r²SCAN+D4 predicts that GeSbH<sub>4</sub>Cl<sub>3</sub> in P1, No. 1 has a density ρ of 2.95 g/cm3 and a formation energy ΔE<sub>cp</sub> relative to the most competing phases of 137 meV atom⁻¹.

r2SCAN meta-GGA predicts that alpha-SrCr<sub>2</sub>O<sub>4</sub> has a density ρ of 4.86 g/cm3, a formation energy ΔE<sub>cp</sub> relative to the most competing phases of -77 meV atom⁻¹ and an E<sub>coh</sub> of 5.56 eV atom⁻¹.

GGA-PBE gives the La-Co-Sn compound LaCoSn in Pnma, No. 62 a density ρ of 7.82 g/cm3, a formation energy ΔE<sub>cp</sub> relative to the most competing phases of 85 meV atom⁻¹, an E<sub>coh</sub> of 4.59 eV atom⁻¹ and a density of states at the Fermi level of 0.63 per eV per atom.

GGA-PBE gives V<sub>2</sub>NiP (vanadium nickel phosphide) in I-4, No. 82 a density ρ of 6.46 g/cm3, a formation energy ΔE<sub>cp</sub> relative to the most competing phases of 83 meV atom⁻¹, an E<sub>coh</sub> of 5.34 eV atom⁻¹ and a density of states at the Fermi level of 1.27 per eV per atom.

GGA-PBEsol gives Ba3Ca4Pt in R-3m a density ρ of 3.71 g/cm3 and a density of states at the Fermi level of 1.11 per eV per atom.

r2SCAN meta-GGA gives B3P4N3Se2 in P3 a density ρ of 2.06 g/cm3 and an E<sub>coh</sub> of 4.98 eV atom⁻¹.

r2SCAN meta-GGA gives delafossite copper indium oxide a density ρ of 6.39 g/cm3, a formation energy ΔE<sub>cp</sub> relative to the most competing phases of 17 meV atom⁻¹ and an E<sub>coh</sub> of 4.32 eV atom⁻¹.

r²SCAN+rVV10 gives TaCsTe3 in P63/mmc, no. 194 a density ρ of 6.50 g/cm3, a formation energy ΔE<sub>cp</sub> relative to the most competing phases of -11 meV atom⁻¹, an E<sub>coh</sub> of 4.07 eV atom⁻¹ and a density of states at the Fermi level of 0.36 per eV per atom.

r2SCAN meta-GGA predicts that LiNiAs (lithium nickel arsenide) in Pnma, No. 62 has a density ρ of 5.62 g/cm3, an E<sub>coh</sub> of 3.62 eV atom⁻¹ and a density of states at the Fermi level of 0.469 per eV per atom.

r²SCAN+U predicts that Rb2CoO3 in Cmcm has a density ρ of 4.64 g/cm3.

GGA-PBE predicts that the Ca-Mg-Pb compound CaMgPb in P4/nmm, No. 129 has a density ρ of 5.21 g/cm3, a formation energy ΔE<sub>cp</sub> relative to the most competing phases of 17 meV atom⁻¹, an E<sub>coh</sub> of 2.54 eV atom⁻¹ and a density of states at the Fermi level of 0.20 per eV per atom.

r2SCAN meta-GGA predicts that the Mn-Al compound Mn<sub>4</sub>Al in P4<sub>1</sub>2<sub>1</sub>2, No. 92 has a density ρ of 5.99 g/cm3, an E<sub>coh</sub> of 3.45 eV atom⁻¹ and a density of states at the Fermi level of 0.52 per eV per atom.

r²SCAN+rVV10 gives Cu2Cr5Se8 in Pm a density ρ of 5.86 g/cm3, an E<sub>coh</sub> of 3.92 eV atom⁻¹ and a density of states at the Fermi level of 0.194 per eV per atom.

r2SCAN meta-GGA predicts that BaCa<sub>2</sub>N<sub>2</sub> (barium calcium nitride) in P-3m1, No. 164 has a density ρ of 4.08 g/cm3, a formation energy ΔE<sub>cp</sub> relative to the most competing phases of 73 meV atom⁻¹ and an E<sub>coh</sub> of 3.92 eV atom⁻¹.

r2SCAN meta-GGA gives ScCr(BO<sub>3</sub>)<sub>2</sub> in R-3, No. 148 a density ρ of 3.82 g/cm3, a formation energy ΔE<sub>cp</sub> relative to the most competing phases of 3 meV atom⁻¹ and an E<sub>coh</sub> of 6.59 eV atom⁻¹.

r²SCAN+U predicts that NaNi3O6 in C2/m has a density ρ of 4.21 g/cm3.

r²SCAN+rVV10 predicts that Hg<sub>2</sub>GeSe<sub>4</sub> in Pc, No. 7 has a density ρ of 7.08 g/cm3, a formation energy ΔE<sub>cp</sub> relative to the most competing phases of -13 meV atom⁻¹ and an E<sub>coh</sub> of 2.62 eV atom⁻¹. Experiment gives Hg2GeSe4 (low-temperature tetragonal, I-4) a density of 7.241 g/cm³ (150 K, calculated from lattice parameters, X-ray).

r2SCAN meta-GGA gives potassium monouranate in I4/mmm, No. 139 a density ρ of 5.08 g/cm3, a formation energy ΔE<sub>cp</sub> relative to the most competing phases of -65 meV atom⁻¹ and an E<sub>coh</sub> of 5.50 eV atom⁻¹.

r2SCAN meta-GGA predicts that LaFe2GeP in I4mm has a density ρ of 6.78 g/cm3, a formation energy ΔE<sub>cp</sub> relative to the most competing phases of 110 meV atom⁻¹, an E<sub>coh</sub> of 4.76 eV atom⁻¹ and a density of states at the Fermi level of 0.31 per eV per atom.

GGA-PBE predicts that monoclinic Cr<sub>3</sub>S<sub>4</sub> has a density ρ of 4.22 g/cm3, a formation energy ΔE<sub>cp</sub> relative to the most competing phases of -11 meV atom⁻¹, an E<sub>coh</sub> of 4.22 eV atom⁻¹ and a density of states at the Fermi level of 0.24 per eV per atom. Experiment gives it a density of 4.12 g/cm³ (brezinaite, calculated from X-ray cell).

r2SCAN meta-GGA predicts that Re2OsRh2Al4 in I4/mmm has a density ρ of 11.87 g/cm3, an E<sub>coh</sub> of 6.11 eV atom⁻¹ and a density of states at the Fermi level of 0.31 per eV per atom.

r²SCAN+rVV10 predicts that Pb2OIBr in Cmme, no. 67 has a density ρ of 7.39 g/cm3 and an E<sub>coh</sub> of 3.44 eV atom⁻¹.

GGA-PBE predicts that TaGeB in Cmcm, No. 63 has a density ρ of 11.54 g/cm3, a formation energy ΔE<sub>cp</sub> relative to the most competing phases of 201 meV atom⁻¹, an E<sub>coh</sub> of 6.39 eV atom⁻¹ and a density of states at the Fermi level of 0.15 per eV per atom.

r2SCAN meta-GGA gives alpha-MoSi2 in I4/mmm a density ρ of 6.30 g/cm3, a formation energy ΔE<sub>cp</sub> relative to the most competing phases of -147 meV atom⁻¹, an E<sub>coh</sub> of 5.45 eV atom⁻¹ and a density of states at the Fermi level of 0.07 per eV per atom. Experiment gives MoSi2 (I4/mmm) a density of 6.2 g/cm³ (ceramic, true density).